DFT results

Formula	Space group	Method	Remark	Result
SrCoSb	P63/mmc	HSE06	doubtful: the run may have ended in a false, metastable or unconverged electronic or spin state	unit cell volume (6 atoms) 148.2 Å³
WPt3	I4/mmm	EAM (force field)	-	unit cell volume 127.1 Å³; number of atoms in the cell 8
rutile WO2	P42/mnm	PBE	-	unit cell volume (Z = 2) 67.63 Å³
rhombohedral LiAgF2	R-3m, #166	PBEsol	-	unit cell volume (hexagonal axes, 12 atoms) 140.6 Å³; volume per atom 11.72 Å³
Tl3(SeO4)2	R-3m	r2SCAN+rVV10	-	unit cell volume (hexagonal axes, 39 atoms) 616.6 Å³
orthorhombic NaSbTe2	Fdd2, #43	HSE06	-	unit cell volume 1034 Å³; number of formula units Z 8
tetragonal CoAlSi	P4/nmm, #129	SevenNet-l3i5 (machine-learned potential)	-	unit cell volume (Z = 2) 80.18 Å³
rhombohedral LuHfHO3	R3m, #160	r²SCAN	-	unit cell volume (hexagonal axes) 199.3 Å³; number of formula units Z 3
trigonal Ga2AlAs3	P3m1, #156	PET-OMat-S (machine-learned potential)	-	unit cell volume 142.3 Å³; number of atoms in the cell 6
BaZnSnSe4	P4/nbm	r²SCAN	-	unit cell volume 424.6 Å³; number of formula units Z 2; volume per atom 30.33 Å³
orthorhombic Fe3Co4Ni5	Pmmm, #47	PBE	-	unit cell volume (Z = 1) 133.3 Å³
SrPd2Zn2	I4/mmm	r²SCAN	-	unit cell volume 198.8 Å³; number of formula units Z 2; volume per atom 19.88 Å³
orthorhombic MgCd3S3Se	Pmm2, #25	PBEsol	-	unit cell volume (8 atoms) 159.2 Å³
orthorhombic NbCuNi6	Cmmm, #65	r²SCAN	-	unit cell volume 182.2 Å³; number of atoms in the cell 16; volume per atom 11.39 Å³
BaPtGa	P63/mmc	SevenNet-l3i5 (machine-learned potential)	-	unit cell volume (6 atoms) 165.9 Å³
tetragonal OsBe2	I4/mmm, #139	PBE	-	unit cell volume 61.68 Å³; number of atoms in the cell 6; volume per atom 10.28 Å³
zincblende gallium monophosphide	-	SevenNet-0 (machine-learned potential)	-	unit cell volume (8 atoms) 167.1 Å³; volume per atom 20.88 Å³
Si15As16P2S15	P1	rev-vdW-DF2	-	unit cell volume (Z = 1) 1098 Å³
trigonal CdZnAsI	P3m1, #156	PBEsol+D3(BJ)	-	unit cell volume (Z = 1) 110.9 Å³; volume per atom 27.73 Å³
monoclinic Ru2P2SeS	P21, #4	PBEsol	-	unit cell volume 184.7 Å³; number of atoms in the cell 12
YSc3AlN5	Cm	SevenNet-l3i5 (machine-learned potential)	-	unit cell volume 234.4 Å³; number of formula units Z 2
hexagonal Pd2Ga3	P63/mmc, #194	rev-vdW-DF2	-	unit cell volume 175.4 Å³; number of atoms in the cell 10
trigonal Mg2Al2S3Te2	P-3m1, #164	LDA	-	unit cell volume (Z = 1) 209.7 Å³
tetragonal AgCuAl6	P4/mmm, #123	PET-MAD-S 1.6 (machine-learned potential)	-	unit cell volume 122.5 Å³; number of formula units Z 1; volume per atom 15.31 Å³
tetragonal Pb2BiTaO6	P4/mmm, #123	PBEsol	-	unit cell volume (Z = 1) 150.3 Å³
Bi2Mg4O9	P-3c1	r2SCAN+rVV10	-	unit cell volume 341.4 Å³; number of formula units Z 2; volume per atom 11.38 Å³
orthorhombic Hg2Zn3S4Se	Imm2, #44	PET-OMat-S (machine-learned potential)	-	unit cell volume 467.7 Å³; number of formula units Z 2; volume per atom 23.38 Å³
MgAgCu2	I-4m2	r²SCAN	-	unit cell volume 115.8 Å³; number of atoms in the cell 8
MgZnGe2O6	C2/c	MACE-MPA-0 (machine-learned potential)	-	unit cell volume 482.8 Å³; number of atoms in the cell 40
hexagonal zirconium(III) nitride	P63/mmc, #194	MACE-MPA-0 (machine-learned potential)	-	unit cell volume (4 atoms) 49.11 Å³; volume per atom 12.28 Å³
tetragonal AISe	-	r2SCAN+rVV10	-	unit cell volume 441.6 Å³; number of atoms in the cell 16
tetragonal Ga2AlNAs2	I-4m2, #119	PBE+D4	-	unit cell volume (12 atoms) 223.2 Å³